YTe5 in Cmcm, #63; r2SCAN+rVV10; ε′(633 nm): -3.3; imaginary part of the dielectric function at 633 nm: 7.6
Sc3HfCu2 in P4mm, #99; r²SCAN; ε′(633 nm): -2.9; imaginary part of the dielectric function at 633 nm: 16